DFT results

HSE06 run on Ca2SeSnTe2 in C2/m finished: energy relative to the composition-weighted average of Ca2SnTe3 and Ca2SnSe3 in their P-3m1 forms = 32.75 meV atom⁻¹